Calculated properties

r2SCAN with HSE06's shift predicts that glassy S71In19Ge10 (remark: a learned potential made the glass) has a refractive index (1550 nm) of 2.297.

r2SCAN with HSE06's shift gives glassy Sb57S43 (remark: a learned potential made the glass) a refractive index (1550 nm) of 4.000.